Calculated properties

crystal, space group, functional, unit cell volume [Å³], number of atoms in the cell
Ba2PtO4, Pbam, DFT-HSE06, 224.2, 14